(100) Ti₃Ru₄Al surface [I4/mmm], d_slab = 6.4 Å by DFT-HSE06 => theoretical band gap 0.00 eV
TiI₂Cl [Cmcm] by DFT-HSE06 => theoretical band gap 2.21 eV